Calculated properties

With r2SCAN+SOC, we obtain for negative charge carriers (e⁻) in barium tetratitanate [Pmmn, orthorhombic] a highest power factor over relaxation time (300 K) of 7.5 ×10¹⁰ W/(m K² s), a highest power factor over relaxation time (600 K) of 14 ×10¹⁰ W/(m K² s) and a highest power factor over relaxation time (900 K) of 19 ×10¹⁰ W/(m K² s).
With HSE06+SOC, we obtain for free holes in BeHg3Se4 [I-42m, tetragonal] a highest power factor over relaxation time (300 K) of 6.8 ×10¹⁰ W/(m K² s), a highest power factor over relaxation time (600 K) of 25 ×10¹⁰ W/(m K² s) and a highest power factor over relaxation time (900 K) of 47 ×10¹⁰ W/(m K² s).
Calculations on holes in CaLaAgF6 [P3] with r2SCAN+SOC (remark: The holes are so heavy that they may hop rather than move in bands, which the calculation assumes) yield a highest power factor over relaxation time (300 K) of 3.3 ×10¹⁰ W/(m K² s), a highest power factor over relaxation time (600 K) of 2.4 ×10¹⁰ W/(m K² s) and a highest power factor over relaxation time (900 K) of 2.0 ×10¹⁰ W/(m K² s).
With HSE06+SOC, we obtain for negative charge carriers (e⁻) in gold(I) chloride [I4_1/amd, tetragonal] a highest power factor over relaxation time (with a coefficient of at least 100 microvolt per K, 600 K) of 5.3 ×10¹⁰ W/(m K² s).
Calculations on holes in Ca2PtSnO6 [P21/c] with HSE06+SOC yield a highest power factor over relaxation time (with a coefficient of at least 100 microvolt per K, 300 K) of 6.4 ×10¹⁰ W/(m K² s).
Calculations on holes in RbGeIO6 [P312] with r2SCAN+SOC (remark: The holes are so heavy that they may hop rather than move in bands, which the calculation assumes) yield a highest power factor over relaxation time (300 K) of 9.7 ×10¹⁰ W/(m K² s), a highest power factor over relaxation time (600 K) of 8.7 ×10¹⁰ W/(m K² s) and a highest power factor over relaxation time (900 K) of 8.1 ×10¹⁰ W/(m K² s).
Calculations on negative charge carriers (e⁻) in AuSr2Sb [Fm-3m, cubic] with HSE06+SOC yield a highest power factor over relaxation time (300 K) of 46 ×10¹⁰ W/(m K² s), a highest power factor over relaxation time (600 K) of 120 ×10¹⁰ W/(m K² s) and a highest power factor over relaxation time (900 K) of 170 ×10¹⁰ W/(m K² s).
With r2SCAN+SOC, we obtain for negative charge carriers (e⁻) in ZrPtBa2O6 [Fm-3m, cubic] a highest power factor over relaxation time (300 K) of 37 ×10¹⁰ W/(m K² s), a highest power factor over relaxation time (600 K) of 67 ×10¹⁰ W/(m K² s) and a highest power factor over relaxation time (900 K) of 92 ×10¹⁰ W/(m K² s).